Compound & Symmetry & System & Theory & Theoretical band-gap energy [eV] \\
\hline
Ga₂SiS & I4̄2d & - & HSE06 & 2.12 \\
RbAgPuCl₅ & C2/c & - & r²SCAN+U & 1.96 \\
Ag₂CdZrS₄ & I4̄2m & - & LDA & 1.19 \\
ScRhCuZn & F4̄3m & - & r2SCAN & 0.00 \\
Ba₂Ca₂Mg₃Cd & Cmm2 & 2/2 superlattice & r²SCAN+SOC & 0.00 \\
SnSbF5 & P1 & on the lattice of GeSbF5 & rev-vdW-DF2 & 4.01 \\
Cs₂RuO₄ & Pnma & - & HSE06 & 2.69 \\
MgZnTe₂ & Pmn2₁ & - & PBEsol & 1.69 \\
Ti₃S₄Te₂ & P3m1 & - & v2-sregTM & 0.00 \\
Ge₃SeS₂ & Pnma & - & r²SCAN+rVV10 & 0.51 \\
K₂Mg₃F₈ & C2/m & - & HSE06 & 8.71 \\
In₄C₆Te₅ & R3m & - & HSE06 & 0.09 \\
InBN₂ & P4̄m2 & P = 1.5 GPa & MS-B86bl & 0.85 \\
Zn₃SnSe₄ & I4̄2m & - & HSE06 & 1.22 \\
MgCrRu₂ & P4/mmm & - & r2SCAN & 0.00 \\
WPt₂Ni₂ & C2/m & - & r2SCAN & 0.00 \\
La2RhSe & Cmcm & - & r²SCAN+rVV10 & 0.00 \\
Ba₃Pd₂Ge₄ & C2/m & (110)-oriented surface, 4.0 Å slab & HSE06 & 0.25 \\
AlB2-type ZrB2 & P6/mmm & (10-11) surface, 10.8 Å film & optB88-vdW & 0.00 \\
MgAgAs-type LuNiSb & - & - & SCAN+rVV10 & 0.30 \\
Mn₅Ga₃Ge₂ & Cmcm & - & r2SCAN & 0.00 \\
BaPb₂Br₆ & P3̄1m & - & HSE06 & 4.07 \\
RbSrNbSe₄ & P2₁/m & - & HSE06 & 2.41 \\
Cd₃Zn₃S₂Se₄ & P3m1 & - & PBEsol & 0.70 \\